First-principles data

We ran r2SCAN on YCoIrSi2 (I-4m2) and found that its reflection dip wavelength λ_dip is 520 nm and its reflectivity at the dip is 38 %. We ran r²SCAN+SOC on conduction electrons in KBS2 (R-3c) and found that its thermopower S with 1e+18 carriers/cm³ at room temperature is -720 uV/K, its thermopower S with 1e+19 carriers/cm³ at room temperature is -522 uV/K, its thermopower S with 1e+20 carriers/cm³ at room temperature is -323 uV/K and its thermopower S with 1e+21 carriers/cm³ at room temperature is -122 uV/K. We ran LDA on yuanjiangite (AuSn) and found that its DOS near EF (about ±0.4 eV) is 0.325 states/eV per atom. When V2WAl (P4/mmm) is calculated with r2SCAN, the V 3d partial density of states at the Fermi level per eV per V atom is 1.09, the W 5d partial density of states at the Fermi level per eV per W atom is 0.36 and the Al 3p partial density of states at the Fermi level per eV per Al atom is 0.083. When AgSr2LaSe4 (P2/m) is calculated with HSE06, the lowest zone-center optical phonon frequency (negative if imaginary) is -26.26 cm^-1. We ran r²SCAN+rVV10 on 1T-Gd2CCl2 (P-3m1) (at 300 K) and found that its grain-interior phonon thermal conductivity parallel to a at 100 nm grain size is 5.6 W/m-K, its b-axis lattice thermal conductivity of a single 100 nm grain is 5.6 W/m-K and its grain-interior phonon thermal conductivity parallel to c at 100 nm grain size is 0.54 W/m-K. We ran HSE06 on LaY2Se4 (Cmcm) and found that its computed VBM–CBM gap is 0.0 eV. We ran r2SCAN on Sc2RuAu (P4/mmm) and found that its modulus of rigidity is 49.3 GPa, its Young's modulus is 131 GPa, its Poisson's coefficient ν is 0.33, its calculated density is 9.06 g/cm3, its bulk modulus (K) is 131 GPa and its universal anisotropy is 0.33. When Ta2Ni3Si Laves phase (wavelength: 633, thickness: 10) is calculated with PBEsol, the lowest plasma energy Ep over electric-field directions is 2.70 eV, the ωp,mid/ωp,max (principal values) is 0.78, the reflectivity at 633 nm is 55 %, the plasmonic figure of merit −ε′/ε″ at 633 nm is 0.04, the perceptual lightness L* is 79 and the CIE a* is 0.00. We ran r²SCAN with HSE06 band edges on K on Ba's site in BaW2TeO9 (P21) (in the growth that favours it most) and found that its formation energy in the +1 charge state with the Fermi level at the valence band maximum is 1.17 eV, its formation energy in the 0 charge state with the Fermi level at the valence band maximum is 1.87 eV and its formation energy in the -1 charge state with the Fermi level at the valence band maximum is 2.85 eV. When Ba2AlNbO6 (R-3m) is calculated with r2SCAN, the m* of holes parallel to the (001) plane is 2.5 m₀ and the mh* (∥ c) is 7.3 m₀. We ran r²SCAN with HSE06 band edges on N on S's site in La3ZnAlS7 (P63) (site 2b at 1/3 2/3 0.78, in the growth that favours it most) and found that its formation energy in the +3 charge state with the Fermi level at the valence band maximum is 2.54 eV, its formation energy in the +2 charge state with the Fermi level at the valence band maximum is 3.10 eV, its formation energy in the +1 charge state with the Fermi level at the valence band maximum is 4.10 eV, its formation energy in the 0 charge state with the Fermi level at the valence band maximum is 3.59 eV and its formation energy in the -1 charge state with the Fermi level at the valence band maximum is 4.08 eV.